DFT results

Within r2SCAN, Ag$_2$Cd$_2$Pt (Cm, No. 8) is found to have a unit cell volume of 177.3 Å³, a number of formula units Z of 2 and a volume per atom of 17.73 Å³.

BaLa$_3$B$_4$O$_{12}$ (R32, No. 155) was studied in r2SCAN, where its unit cell volume (hexagonal axes, Z = 3) equals 904.2 Å³ and its volume per atom equals 15.07 Å³.

Within r2SCAN, Ni$_6$Ca$_2$P$_5$ (I4/mmm, No. 139) is found to have a unit cell volume (26 atoms) of 350.7 Å³ and a volume per atom of 13.49 Å³.

MgV$_2$O$_5$B (Pbam, No. 55) was studied in r2SCAN+U, where its unit cell volume (Z = 4) equals 348.1 Å³.

Within r2SCAN, Sc5C3As (Pbam) is found to have a unit cell volume (Z = 4) of 564.8 Å³.

Ag2HgSnS2Se2 (C2) was studied in r2SCAN+D3(BJ), where its unit cell volume (16 atoms) equals 412.5 Å³.

Within PBE, HgPbSTe (P3m1, No. 156) is found to have a unit cell volume of 143.6 Å³ and a number of atoms in the cell of 4.

Fe3PtCo2 (Cmmm) was studied in PBEsol, where its unit cell volume equals 140.6 Å³ and its number of atoms in the cell equals 12.